With r²SCAN, we obtain for monoclinic RbAcPd2H6 in C2/c, no. 15 a volume of the unit cell (40 atoms) of 685.2 Å³ and a volume per atom of 17.13 Å³. With r²SCAN, we obtain for orthorhombic CdSO4 (cadmium sulfate) in Cmcm, no. 63 a volume of the unit cell of 315.6 Å³ and a number of formula units Z of 4. With GGA-PBEsol, we obtain for trigonal ordered Hg0.25Zn0.75Te in P3m1, no. 156 a volume of the unit cell of 235.1 Å³ and a number of atoms in the cell of 8. Calculations on cubic MgTaO3 in Pm-3m, no. 221 with r²SCAN yield a volume of the unit cell (5 atoms) of 62.73 Å³.